Computed values

A substitutional Al impurity at the Sn site in tetragonal Cu2MgSnS4 in I-42m, #121 was studied in r2SCAN with HSE06 band edges, where its transition level above valence band (0/-1) equals 0.11 eV and its transition level below conduction band (0/-1) equals 1.37 eV.
Within PBEsol, BaTm63 in Fm-3m is found to have a density of 9.80 g/cm³, an energy above competing phases of 38 meV/atom and a states at Fermi level of 1.25 per eV per atom.
TaV2N3 in P31m was studied in PBEsol, where its volume equals 11 Å³ per atom.
Within r2SCAN+U, trigonal Ba3Nb2VO9 in P-3m1, #164 is found to have an electron mass (in the ab plane) of 0.82 m_e and an electron mass (along c) of 0.97 m_e.
Within r2SCAN, CaEu2ReO6 in P21/c is found to have a net magnetic moment of 1.5 μB per atom.
Within r2SCAN, tetragonal BaAu2Zn9 in I41/amd, #141 is found to have a width of hyperbolic range of 0.00 eV and a mean interband ε2 from 800 to 2500 nm of 52.
Within r2SCAN with HSE06 band edges, a Mg vacancy in monoclinic CaMgSi2O6 in C2/c, #15 (in the growth that favours it most) is found to have a formation energy with Fermi level at valence band top (charge +1) of 3.36 eV, a formation energy with Fermi level at valence band top (charge -1) of 5.03 eV and a formation energy with Fermi level at valence band top (charge -2) of 8.12 eV.
IrSiTe in P21/c (at 300 K) was studied in r2SCAN, where its frequency below which heat is carried in 100 nm grains (50%) equals 85 cm-1 and its frequency below which heat is carried in 100 nm grains (90%) equals 134 cm-1.
Within r2SCAN, tetragonal La2Pt4CuGa3 in P-4m2, #115 is found to have a formation energy of -1.0 eV per atom.
As measured, Ba2SrNpO6 (phase not stated) has a formation enthalpy of -3122.5 kJ/mol (298.15 K). Within r2SCAN, Ba2SrNpO6 in P21/c is found to have a formation energy of -3.3 eV per atom.
Fm-3m RbBr(100) on R-3m RbLaO2(10-14) was studied in r2SCAN+rVV10, where its work of separation equals 0.268 J/m², its shortest distance across equals 2.94 Å and its interface dipole equals -0.0329 eV.
cubic SrLa6Te8 in Fm-3m, #225 was studied in r2SCAN+rVV10, where its reflectance (450 nm) equals 27 %, its reflectance (550 nm) equals 16 %, its reflectance (633 nm) equals 15 % and its reflectance (650 nm) equals 16 %.